Simulation summary

rev-vdW-DF2 predicts that BSF [P-3m1] has a unit-cell volume (Z = 2) of 83.70 Å³.

r²SCAN gives monoclinic Bi6Y3LuLa2 [C2/m] a unit-cell volume of 793.9 Å³ and a number of atoms in the cell of 24.